Simulation summary

Formula & Space group & System & Functional & Remark & Result \\
\hline
BaAgRhF6 & P312 & holes & HSE06 + spin-orbit coupling & The holes are so heavy that they may hop rather than move in bands, which the calculation assumes & thermopower at 600 K for a doping level of 1e+18 cm⁻³ 874 uV/K; thermopower at 600 K for a doping level of 1e+19 cm⁻³ 676 uV/K; thermopower at 600 K for a doping level of 1e+20 cm⁻³ 477 uV/K; thermopower at 600 K for a doping level of 1e+21 cm⁻³ 276 uV/K \\
Bi2Si2O7 & C2/m & electron transport & r2SCAN + spin-orbit coupling & - & thermopower at 600 K for a doping level of 1e+18 cm⁻³ -564 uV/K; thermopower at 600 K for a doping level of 1e+19 cm⁻³ -367 uV/K; thermopower at 600 K for a doping level of 1e+20 cm⁻³ -181 uV/K; thermopower at 600 K for a doping level of 1e+21 cm⁻³ -56 uV/K \\
C10H16Li4N2O10 & P-1 & holes & r2SCAN + spin-orbit coupling & The holes are so heavy that they may hop rather than move in bands, which the calculation assumes & thermopower at 600 K for a doping level of 1e+18 cm⁻³ 788 uV/K; thermopower at 600 K for a doping level of 1e+19 cm⁻³ 589 uV/K; thermopower at 600 K for a doping level of 1e+20 cm⁻³ 390 uV/K; thermopower at 600 K for a doping level of 1e+21 cm⁻³ 190 uV/K \\
Sr4PdO6 & R-3c & holes & r2SCAN + spin-orbit coupling & - & thermopower at 600 K for a doping level of 1e+18 cm⁻³ 731 uV/K; thermopower at 600 K for a doping level of 1e+19 cm⁻³ 533 uV/K; thermopower at 600 K for a doping level of 1e+20 cm⁻³ 338 uV/K; thermopower at 600 K for a doping level of 1e+21 cm⁻³ 164 uV/K \\
strontium metagermanate (SrGeO3) & P-1 & electron transport & r2SCAN + spin-orbit coupling & - & thermopower at 600 K for a doping level of 1e+18 cm⁻³ -476 uV/K; thermopower at 600 K for a doping level of 1e+19 cm⁻³ -281 uV/K; thermopower at 600 K for a doping level of 1e+20 cm⁻³ -113 uV/K \\
ordered GeTe0.5S0.5 & P2_1/m & electron transport & HSE06 + spin-orbit coupling & - & thermopower at 600 K for a doping level of 1e+18 cm⁻³ -567 uV/K; thermopower at 600 K for a doping level of 1e+19 cm⁻³ -373 uV/K; thermopower at 600 K for a doping level of 1e+20 cm⁻³ -206 uV/K; thermopower at 600 K for a doping level of 1e+21 cm⁻³ -109 uV/K \\
Na2CdSn & P63/mmc & holes & HSE06 + spin-orbit coupling & - & thermopower at 600 K for a doping level of 1e+18 cm⁻³ 6 uV/K; thermopower at 600 K for a doping level of 1e+19 cm⁻³ 8 uV/K; thermopower at 600 K for a doping level of 1e+20 cm⁻³ 25 uV/K; thermopower at 600 K for a doping level of 1e+21 cm⁻³ 53 uV/K \\
Sr2BiV3O11 & P-1 & electron transport & HSE06 + spin-orbit coupling & The electrons are so heavy that they may hop rather than move in bands, which the calculation assumes & thermopower at 600 K for a doping level of 1e+18 cm⁻³ -770 uV/K; thermopower at 600 K for a doping level of 1e+19 cm⁻³ -571 uV/K; thermopower at 600 K for a doping level of 1e+20 cm⁻³ -372 uV/K; thermopower at 600 K for a doping level of 1e+21 cm⁻³ -168 uV/K \\
PtSi3P2 & P1 & holes & r2SCAN + spin-orbit coupling & The undoped crystal's own electrons and holes change the coefficient by 10 μV/K or more up to 10¹⁹ per cm³ at 900 K, and the second set's often at heavier doping and lower temperature too. Those values hang on the gap, and on giving electrons and holes the same relaxation time. r2SCAN usually makes a gap too narrow. HSE06 gives these bands a gap of 1.00 eV & thermopower at 600 K for a doping level of 1e+18 cm⁻³ 579 uV/K; thermopower at 600 K for a doping level of 1e+19 cm⁻³ 388 uV/K; thermopower at 600 K for a doping level of 1e+20 cm⁻³ 212 uV/K; thermopower at 600 K for a doping level of 1e+21 cm⁻³ 85 uV/K \\
AgAsS2 & R-3 & electrons & r2SCAN + spin-orbit coupling & - & thermopower at 600 K for a doping level of 1e+18 cm⁻³ -712 uV/K; thermopower at 600 K for a doping level of 1e+19 cm⁻³ -514 uV/K; thermopower at 600 K for a doping level of 1e+20 cm⁻³ -314 uV/K; thermopower at 600 K for a doping level of 1e+21 cm⁻³ -102 uV/K \\
Ga8SbAs7 & F-43m & holes & r2SCAN + spin-orbit coupling & The undoped crystal's own electrons and holes change the coefficient by 10 μV/K or more up to 10¹⁸ per cm³ at 600 K and up to 10¹⁹ at 900 K, and the second set's often at heavier doping and lower temperature too. Those values, of which some even have their sign reversed, hang on the gap, and on giving electrons and holes the same relaxation time. r2SCAN usually makes a gap too narrow. HSE06 gives these bands a gap of 0.83 eV & thermopower at 600 K for a doping level of 1e+18 cm⁻³ 465 uV/K; thermopower at 600 K for a doping level of 1e+19 cm⁻³ 332 uV/K; thermopower at 600 K for a doping level of 1e+20 cm⁻³ 163 uV/K; thermopower at 600 K for a doping level of 1e+21 cm⁻³ 67 uV/K \\
Sn(SCN)F & Pnma & electron transport & r2SCAN + spin-orbit coupling & - & thermopower at 600 K for a doping level of 1e+18 cm⁻³ -696 uV/K; thermopower at 600 K for a doping level of 1e+19 cm⁻³ -498 uV/K; thermopower at 600 K for a doping level of 1e+20 cm⁻³ -299 uV/K; thermopower at 600 K for a doping level of 1e+21 cm⁻³ -108 uV/K \\
Ag2TiF6 & P-31m & electrons & HSE06 + spin-orbit coupling & The electrons are so heavy that they may hop rather than move in bands, which the calculation assumes & thermopower at 600 K for a doping level of 1e+18 cm⁻³ -863 uV/K; thermopower at 600 K for a doping level of 1e+19 cm⁻³ -664 uV/K; thermopower at 600 K for a doping level of 1e+20 cm⁻³ -466 uV/K; thermopower at 600 K for a doping level of 1e+21 cm⁻³ -268 uV/K \\
HgBeSe2 & I-42d & holes & HSE06 + spin-orbit coupling & - & thermopower at 600 K for a doping level of 1e+18 cm⁻³ 604 uV/K; thermopower at 600 K for a doping level of 1e+19 cm⁻³ 407 uV/K; thermopower at 600 K for a doping level of 1e+20 cm⁻³ 223 uV/K; thermopower at 600 K for a doping level of 1e+21 cm⁻³ 91 uV/K \\
Hg3SeS2 & Cmc2_1 & holes & r2SCAN + spin-orbit coupling & The undoped crystal's own electrons and holes change the coefficient by 10 μV/K or more up to 10¹⁹ per cm³ at 300 K, up to 10²⁰ at 600 K and up to 10²⁰ at 900 K, and the second set's often at heavier doping and lower temperature too. Those values, of which some even have their sign reversed, hang on the gap, and on giving electrons and holes the same relaxation time. r2SCAN can close a real gap. HSE06 gives these bands a gap of 0.23 eV & thermopower at 600 K for a doping level of 1e+18 cm⁻³ -56 uV/K; thermopower at 600 K for a doping level of 1e+19 cm⁻³ -9 uV/K; thermopower at 600 K for a doping level of 1e+20 cm⁻³ 193 uV/K; thermopower at 600 K for a doping level of 1e+21 cm⁻³ 98 uV/K \\
GaAl3Sb4 & P-43m & holes & r2SCAN + spin-orbit coupling & The undoped crystal's own electrons and holes change the coefficient by 10 μV/K or more up to 10¹⁸ per cm³ at 900 K, and the second set's often at heavier doping and lower temperature too. Those values hang on the gap, and on giving electrons and holes the same relaxation time. r2SCAN usually makes a gap too narrow. HSE06 gives these bands a gap of 0.90 eV & thermopower at 600 K for a doping level of 1e+18 cm⁻³ 517 uV/K; thermopower at 600 K for a doping level of 1e+19 cm⁻³ 327 uV/K; thermopower at 600 K for a doping level of 1e+20 cm⁻³ 153 uV/K; thermopower at 600 K for a doping level of 1e+21 cm⁻³ 55 uV/K \\
strontium thioaluminate (SrAl2S4) & Cccm & holes & r2SCAN + spin-orbit coupling & - & thermopower at 600 K for a doping level of 1e+18 cm⁻³ 727 uV/K; thermopower at 600 K for a doping level of 1e+19 cm⁻³ 528 uV/K; thermopower at 600 K for a doping level of 1e+20 cm⁻³ 331 uV/K; thermopower at 600 K for a doping level of 1e+21 cm⁻³ 143 uV/K \\
trirutile-type magnesium ditantalate & - & holes & HSE06 + spin-orbit coupling & - & thermopower at 600 K for a doping level of 1e+18 cm⁻³ 663 uV/K; thermopower at 600 K for a doping level of 1e+19 cm⁻³ 465 uV/K; thermopower at 600 K for a doping level of 1e+20 cm⁻³ 270 uV/K; thermopower at 600 K for a doping level of 1e+21 cm⁻³ 102 uV/K \\
AgMgAlF6 & P-31c & electron transport & HSE06 + spin-orbit coupling & - & thermopower at 600 K for a doping level of 1e+18 cm⁻³ -514 uV/K; thermopower at 600 K for a doping level of 1e+19 cm⁻³ -318 uV/K; thermopower at 600 K for a doping level of 1e+20 cm⁻³ -142 uV/K \\
bismuth orthophosphate (BiPO4) & P2_1/m & holes & r2SCAN + spin-orbit coupling & - & thermopower at 600 K for a doping level of 1e+18 cm⁻³ 683 uV/K; thermopower at 600 K for a doping level of 1e+19 cm⁻³ 485 uV/K; thermopower at 600 K for a doping level of 1e+20 cm⁻³ 293 uV/K; thermopower at 600 K for a doping level of 1e+21 cm⁻³ 141 uV/K \\
BaTi5O11 & P21/c & holes & HSE06 & - & thermopower at 600 K for a doping level of 1e+18 cm⁻³ 728 uV/K; thermopower at 600 K for a doping level of 1e+19 cm⁻³ 530 uV/K; thermopower at 600 K for a doping level of 1e+20 cm⁻³ 333 uV/K; thermopower at 600 K for a doping level of 1e+21 cm⁻³ 144 uV/K \\
HoPdBi & F-43m & holes & r2SCAN + spin-orbit coupling & The undoped crystal's own electrons and holes change the coefficient by 10 μV/K or more up to 10¹⁹ per cm³ at 300 K, up to 10²⁰ at 600 K and up to 10²⁰ at 900 K, and the second set's often at heavier doping and lower temperature too. Those values, of which some even have their sign reversed, hang on the gap, and on giving electrons and holes the same relaxation time. In the DFT code and without spin-orbit coupling, HSE06 gives these bands a gap of 0.15 eV & thermopower at 600 K for a doping level of 1e+18 cm⁻³ -38 uV/K; thermopower at 600 K for a doping level of 1e+19 cm⁻³ -3 uV/K; thermopower at 600 K for a doping level of 1e+20 cm⁻³ 104 uV/K \\
rock-salt neodymium monoantimonide & - & holes & HSE06 & - & thermopower at 600 K for a doping level of 1e+18 cm⁻³ -7 uV/K; thermopower at 600 K for a doping level of 1e+19 cm⁻³ -6 uV/K; thermopower at 600 K for a doping level of 1e+20 cm⁻³ -5 uV/K; thermopower at 600 K for a doping level of 1e+21 cm⁻³ 14 uV/K \\
AgScV2O7 & C2 & holes & HSE06 + spin-orbit coupling & - & thermopower at 600 K for a doping level of 1e+18 cm⁻³ 715 uV/K; thermopower at 600 K for a doping level of 1e+19 cm⁻³ 517 uV/K; thermopower at 600 K for a doping level of 1e+20 cm⁻³ 320 uV/K; thermopower at 600 K for a doping level of 1e+21 cm⁻³ 134 uV/K \\
Ba2Mg3F10 & C2/m & holes & r2SCAN + spin-orbit coupling & The holes are so heavy that they may hop rather than move in bands, which the calculation assumes & thermopower at 600 K for a doping level of 1e+18 cm⁻³ 826 uV/K; thermopower at 600 K for a doping level of 1e+19 cm⁻³ 628 uV/K; thermopower at 600 K for a doping level of 1e+20 cm⁻³ 430 uV/K; thermopower at 600 K for a doping level of 1e+21 cm⁻³ 235 uV/K \\
half-Heusler LaPdBi & - & electron transport & r2SCAN + spin-orbit coupling & The undoped crystal's own electrons and holes change the coefficient by 10 μV/K or more up to 10¹⁹ per cm³ at 300 K, up to 10²⁰ at 600 K and up to 10²⁰ at 900 K, and the second set's often at heavier doping and lower temperature too. Those values, of which some even have their sign reversed, hang on the gap, and on giving electrons and holes the same relaxation time. HSE06 gives these bands a gap of 0.24 eV & thermopower at 600 K for a doping level of 1e+18 cm⁻³ 7 uV/K; thermopower at 600 K for a doping level of 1e+19 cm⁻³ -83 uV/K; thermopower at 600 K for a doping level of 1e+20 cm⁻³ -263 uV/K; thermopower at 600 K for a doping level of 1e+21 cm⁻³ -102 uV/K \\
TlSbP2S6 & P21 & holes & r2SCAN + spin-orbit coupling & - & thermopower at 600 K for a doping level of 1e+18 cm⁻³ 725 uV/K; thermopower at 600 K for a doping level of 1e+19 cm⁻³ 526 uV/K; thermopower at 600 K for a doping level of 1e+20 cm⁻³ 328 uV/K; thermopower at 600 K for a doping level of 1e+21 cm⁻³ 130 uV/K \\
SrAgSF & P4/nmm & electrons & r2SCAN + spin-orbit coupling & - & thermopower at 600 K for a doping level of 1e+18 cm⁻³ -466 uV/K; thermopower at 600 K for a doping level of 1e+19 cm⁻³ -272 uV/K; thermopower at 600 K for a doping level of 1e+20 cm⁻³ -108 uV/K \\
ZnVAsO6 & P-31c & holes & r2SCAN + spin-orbit coupling & - & thermopower at 600 K for a doping level of 1e+18 cm⁻³ 802 uV/K; thermopower at 600 K for a doping level of 1e+19 cm⁻³ 604 uV/K; thermopower at 600 K for a doping level of 1e+20 cm⁻³ 405 uV/K; thermopower at 600 K for a doping level of 1e+21 cm⁻³ 206 uV/K \\
Zr2TiPd4As4 & Pm & electrons & r2SCAN + spin-orbit coupling & The undoped crystal's own electrons and holes change the coefficient by 10 μV/K or more up to 10²¹ per cm³ at 300 K, up to 10²¹ at 600 K and up to 10²¹ at 900 K, and the second set's often at heavier doping and lower temperature too. Those values, of which some even have their sign reversed, hang on the overlap, and on giving electrons and holes the same relaxation time. r2SCAN can close a real gap. HSE06 gives these bands no gap & thermopower at 600 K for a doping level of 1e+18 cm⁻³ 1 uV/K; thermopower at 600 K for a doping level of 1e+19 cm⁻³ 1 uV/K; thermopower at 600 K for a doping level of 1e+20 cm⁻³ -3 uV/K; thermopower at 600 K for a doping level of 1e+21 cm⁻³ -26 uV/K \\
MgTa2S4 & Imm2 & holes & HSE06 + spin-orbit coupling & - & thermopower at 600 K for a doping level of 1e+18 cm⁻³ 306 uV/K; thermopower at 600 K for a doping level of 1e+19 cm⁻³ 318 uV/K; thermopower at 600 K for a doping level of 1e+20 cm⁻³ 151 uV/K; thermopower at 600 K for a doping level of 1e+21 cm⁻³ 57 uV/K \\
Bi6Ti3TeO18 & P1 & holes & HSE06 + spin-orbit coupling & - & thermopower at 600 K for a doping level of 1e+18 cm⁻³ 774 uV/K; thermopower at 600 K for a doping level of 1e+19 cm⁻³ 576 uV/K; thermopower at 600 K for a doping level of 1e+20 cm⁻³ 377 uV/K; thermopower at 600 K for a doping level of 1e+21 cm⁻³ 179 uV/K \\